We ran LDA on the (100) AgCd$_2$AlS$_4$ surface [I$\bar{4}$2m] (8.6 Å slab) and found that its E$_{vac}$ − E$_{VBM}$ is 6.19 eV. When KLaSiS$_4$ [P2$_1$/m] is calculated with r²SCAN+rVV10, the E$_f$ is -1.71 eV per atom. When ordered Mg$_{0.2}$Cd$_{0.8}$Se [R3m] is calculated with r²SCAN+rVV10 and r²SCAN, the main Raman peak position is 68 1/cm, the integrated intensity of the strongest Raman line as a percentage of the total is 24, the Raman scattering efficiency of the most intense mode is 54 ×10⁻⁹ per cm per sr, the sum of the scattering efficiencies of all Raman lines is 230 ×10⁻⁹ per cm per sr and the average high-frequency dielectric constant ε$_∞$ is 5.95. We ran r²SCAN on ordered YSe$_{0.5}$S$_{0.5}$ [R3m] and found that its closest Y–S contact distance is 2.70 Å and its closest Y–Se contact distance is 2.94 Å. We ran HSE on NaICl2 [R-3m] and found that its theoretical smallest direct band-gap energy E$_g$,dir is 2.34 eV, its theoretical band gap including spin-orbit coupling is 2.01 eV and its theoretical direct gap E$_g$,dir with spin-orbit coupling included is 2.08 eV. When B1 beryllium oxide is calculated with r²SCAN+U, the net magnetization is 0.00 Bohr magnetons per atom. When CaLa$_4$Zn$_5$ [P4/mmm] is calculated with GGA-PBEsol, the average volume per atom is 24.9 Å³ per atom. When ZrTiO$_3$ [Pbca] is calculated with r²SCAN+U, the largest atom-resolved magnetic moment is 0.76 μB, the J$_s$ is 0.00 T and the energy advantage of parallel spin alignment over the best alternative arrangement is -27 meV per magnetic atom. We ran HSE on CuIn$_5$S$_4$Se$_4$ [P$\bar{4}$2m] and found that its theoretical band gap E$_g$ is 1.21 eV. As measured, CuIn5S4Se4 (phase not stated) has a band gap of 1.3 eV (film, spray pyrolysis). We ran r²SCAN on BaMg$_2$(PO$_4$)$_2$ [R$\bar{3}$] and found that its bulk/shear modulus ratio is 1.38, its v$_l$ is 6.17 km/s, its transverse elastic wave velocity v$_t$ is 3.75 km/s, its average sound speed v$_{avg}$ is 4.14 km/s, its T$_D$ is 537 K and its minimum lattice thermal conductivity is 1.4 W m⁻¹ K⁻¹. We ran r²SCAN on CaMgAg [Pnma] and found that its slope of ω(P) for the highest-energy phonon is 7.8 cm-1/GPa, its Grüneisen parameter of the highest-frequency mode is 1.46, its minimum mode Grüneisen parameter γ$_{min}$ (ω ≥ 50 cm-1) is 0.9 and its bulk modulus (K) is 42 GPa. We ran GGA-PBEsol on BiPTe2S4 [P1] and found that its crystal density is 4.743 g/cc, its average nearest-neighbor distance is 2.310 Å, its unit-cell parameter a is 4.256 Å, its b is 5.494 Å, its lattice constant c is 9.585 Å and its mean distance between the bismuth site and the 3 closest atoms is 2.719 Å. When interstitial molybdenum (Mo$_{\mathrm{i}}$) in Y$_2$MoO$_3$(SeO$_3$)$_3$ [P$\bar{1}$] (at the allowed chemical potentials that minimize its formation energy) is calculated with r²SCAN with HSE06 band edges, the energy of formation for net charge +6 with the electron chemical potential at the VBM is -3.15 eV and the energy of formation for net charge +1 with the electron chemical potential at the VBM is 3.36 eV. We ran HSE on Ca3Ni2O6 [I4/mmm] and found that its theoretical band gap E$_g$ is 0.00 eV. We ran r²SCAN+rVV10 on tetragonal thallium indium diselenide and found that its net magnetization is 0.00 Bohr magnetons per atom. When KGaCl$_4$ (potassium tetrachlorogallate) [Pnna] (calculated at 300 K) is calculated with r²SCAN+rVV10, the median MFP of heat-carrying phonons is 4.7 nm, the median speed of heat-carrying phonons is 1.5 km/s and the median τ$_{ph}$ (heat carriers) is 3.0 ps.